DFT results

tetragonal MgCdSe₂ (space group P4̄m2, #115) by hybrid DFT (HSE06) -> cell volume V 110.6 Å³, number of formula units Z 1, volume per atom 27.64 Å³
monoclinic Ga₂Al₂GeO₈ (space group C2/m, #12) by PET-MAD-S 1.6 (machine-learned potential) -> cell volume V (26 atoms) 267.0 Å³
MgCoO2 (space group P3m1) by PET-OMat-S (machine-learned potential) (remark: not the ground state) -> cell volume V 49.02 Å³, number of formula units Z 1
rhombohedral Li₅Mg₃MoO₈F (space group R3, #146) by DFT (r2SCAN) -> cell volume V (hexagonal axes) 488.2 Å³, number of formula units Z 3